First-principles data

We ran PET-MAD-S 1.6 (machine-learned potential) on SnSi2 in Cm and found that its unit cell volume (24 atoms) is 589.9 Å³.
We ran PET-MAD-S 1.6 (machine-learned potential) on BaAgCuSi in R3m and found that its conventional cell volume (hexagonal axes) is 279.4 Å³, its number of atoms in the cell is 12 and its volume per atom is 23.28 Å³.
We ran r²SCAN on MgInAl in P4/nmm and found that its cell volume (Z = 2) is 125.5 Å³.
When Ga7NP6 in I-4m2 is calculated with PBEsol, the volume of the unit cell (28 atoms) is 522.1 Å³ and the volume per atom is 18.65 Å³.
When InGa2AlAs4 in P-42m is calculated with LDA, the cell volume (8 atoms) is 188.0 Å³.
When rock-salt BaS in Fm-3m is calculated with r²SCAN, the unit cell volume (Z = 4) is 267.4 Å³.
When ZnInTe in P-4m2 is calculated with r2SCAN+rVV10, the unit cell volume is 417.0 Å³ and the number of atoms in the cell is 15.
When Fe2CoCu in P2/m is calculated with PBE, the unit-cell volume is 46.37 Å³ and the number of formula units Z is 1.
We ran OFR2 on Al3BN2P2 in P-4m2 and found that its cell volume is 103.2 Å³ and its number of atoms in the cell is 8.
We ran r²SCAN on WTc3O12 in Im-3m and found that its unit-cell volume is 421.8 Å³ and its number of formula units Z is 2.
When Pd4AuCuSn4 in Pm is calculated with MACE-MPA-0 (machine-learned potential), the volume of the conventional unit cell is 194.9 Å³ and the number of formula units Z is 1.
When BeCd2Te3 in Cmc21 is calculated with PET-OMAD-S+D3(BJ) (machine-learned potential), the cell volume V is 681.7 Å³, the number of atoms in the cell is 24 and the volume per atom is 28.40 Å³.
We ran PBEsol on Hg3SSe2 in C2/c and found that its unit cell volume (Z = 4) is 607.7 Å³.
When ZrNb4 in C2/m is calculated with SG4, the unit cell volume is 183.3 Å³ and the number of atoms in the cell is 10.
When CuZn5 in P-62m is calculated with r²SCAN, the unit cell volume is 80.46 Å³ and the number of formula units Z is 1.
We ran PBE on CaAgP in P-62m and found that its unit cell volume is 181.5 Å³ and its number of formula units Z is 3.
We ran HISS on Sr8RuIr3 in Pm-3m and found that its conventional cell volume (12 atoms) is 380.1 Å³ and its volume per atom is 31.67 Å³.
We ran PET-OMat-S (machine-learned potential) on PtNiSn2 in P4mm and found that its conventional cell volume (4 atoms) is 74.26 Å³.
When Yb2SnTaO6 in C2/m is calculated with r²SCAN, the unit cell volume is 286.6 Å³, the number of atoms in the cell is 20 and the volume per atom is 14.33 Å³.
We ran HSE06 on NbNi2Al3 in P4/mmm and found that its conventional cell volume is 79.62 Å³ and its number of formula units Z is 1.
When CsCu2Cl3 in Cmcm is calculated with PET-OMAD-S (machine-learned potential), the unit cell volume is 615.0 Å³, the number of atoms in the cell is 24 and the volume per atom is 25.62 Å³.
We ran r2SCAN+rVV10 on NaHoCl4 in P2/c and found that its unit cell volume (Z = 2) is 316.2 Å³.
We ran PET-OMat-S (machine-learned potential) on CsVS3 in C2221 and found that its unit cell volume (Z = 4) is 555.9 Å³ and its volume per atom is 27.79 Å³.
We ran vdW-DF2 on molybdite (MoO3) and found that its cell volume V (16 atoms) is 221.1 Å³.
We ran HSE06 on LaAuMn2 in R3m (remark: not the ground state) and found that its unit-cell volume (hexagonal axes) is 289.6 Å³, its number of atoms in the cell is 12 and its volume per atom is 24.14 Å³.
When Li4TiSnN4 in C2/m is calculated with r2SCAN+D3(BJ)-ATM, the volume of the unit cell (Z = 2) is 185.4 Å³.
We ran r²SCAN on ZnHg3Te4 in P-43m and found that its cell volume is 269.5 Å³ and its number of formula units Z is 1.
When NbIrGe in Pnma is calculated with PBE, the cell volume (Z = 4) is 189.9 Å³.
We ran r²SCAN on Si2Se in Cmce and found that its unit cell volume is 508.1 Å³, its number of formula units Z is 8 and its volume per atom is 21.17 Å³.
We ran r2SCAN+rVV10 on AlGe2AsO8 in C2/c and found that its unit cell volume (48 atoms) is 428.2 Å³.
We ran r²SCAN on Ba2NH in R3m and found that its unit cell volume (hexagonal axes) is 282.7 Å³ and its number of atoms in the cell is 12.
We ran optB88-vdW on Ni6SbSe2 in I4mm and found that its cell volume (Z = 2) is 259.1 Å³ and its volume per atom is 14.39 Å³.